Calculated properties

[r2SCAN+rVV10 with HSE06 band edges] Pm-3m MgPd(110) on F-43m ZnS(110) (remark: this method failed a lab check: a barrier's change between two metals on one substrate): n-type Schottky barrier = 1.20 eV, p-type Schottky barrier = 2.21 eV
[r2SCAN+rVV10] LaSbOSe₂ in P4/nmm, no. 129: 450 nm reflectance = 44 %, 550 nm reflectance = 47 %, 633 nm reflectance = 46 %, 650 nm reflectance = 47 %
[HSE06] inverse spinel Zn₂SnO₄ in Imma, no. 74, Zn on the Sn site: (+1/0) defect level above the top of the valence band = 0.05 eV, (+1/0) defect level below the bottom of the conduction band = 2.76 eV, (0/−1) defect level above the top of the valence band = 0.34 eV, (0/−1) defect level below the bottom of the conduction band = 2.48 eV, (−1/−2) defect level above the top of the valence band = 1.12 eV, (−1/−2) defect level below the bottom of the conduction band = 1.70 eV
[r2SCAN] Ag₅Se₂F₂ in C2/m, no. 12: plasma frequency = 2.29 eV, root-mean-square Fermi velocity = 5.23 ×10⁵ m/s, ρ·λ = 50.8 ×10⁻¹⁶ Ω m², minimum plasma energy ħω_p = 0.89 eV, highest plasma frequency ω_p in any direction = 3.44 eV, resistivity × MFP along the best axis = 23.1 ×10⁻¹⁶ Ω m²
[derived from HSE06 and from an estimate of the branch point (r2SCAN+rVV10)] GaGeSe in R-3m: shifted CNL position E_CNL − E_C = -0.971 eV
[r2SCAN] Rb₂CuCl₂F₄ in I4/mmm, no. 139: effective mass of electrons = 0.89 m_0
[r2SCAN] 6H-perovskite Ba₃BiRu₂O₉, (0 1 0) face, top layer a half-occupied layer of Ba₂Bi₂, then O, from the bulk band edges: CBM depth below vacuum = 2.34 eV
[PBEsol] LiIr₂AgO₆ in R3, no. 146, +2% uniaxial strain along [11-20], other dimensions held: DOS within ~0.2 eV of E_F = 0.653 states/eV per atom, strain-induced change in total energy = 3.776 meV/atom, uniaxial stress (tension positive) = 6.074 GPa